Computed values

Task: estimate the PBEsol result for BiTl2P2S7 in C2/c.
Answer: energy of formation -0.4 eV/atom

Task: estimate the r2SCAN result for electron self-trapping in WScN3 in R3c (remark: no self-trapped carrier was found).
Answer: trapping energy 0.00 eV

Task: estimate the r2SCAN result for InRbPo(001) surface in Cmcm (8.3 Å thick layer).
Answer: surface energy 0.3 J/m2

Task: estimate the HSE06 result for Sc2SbSe(001) surface in Pnma (6.7 Å thick layer).
Answer: work function 2.2 eV

Task: estimate the r2SCAN result for ScLaO3 in R-3c (lattice fixed to that of LaAlO3).
Answer: hole mass (harmonic mean over directions) 0.795 m_e

Q: What does r2SCAN shifted to the HSE06 gap give for CrTi3P6O24 in R3?
A: The calculated onset above band gap is 0.04 eV, the onset of direct absorption at 10 per μm is 1.60 eV, the direct absorption at 589 nm is 32 per μm and the efficiency of an ideal solar cell 0.5 μm thick by direct absorption is 31.4 %.

Q: What does r2SCAN give for FrGaSe2O8 in C2/m?
A: The energy above hull is 0.0 meV/atom, the density is 4.79 g/cm³ and the formation energy with spin-orbit coupling is -1.221 eV/atom.

Task: estimate the r2SCAN result for SrZn2Sn2 in P21/m.
Answer: nearest neighbours (Zn–Sn) 2.62 Å and nearest neighbours (Sr–Zn) 3.46 Å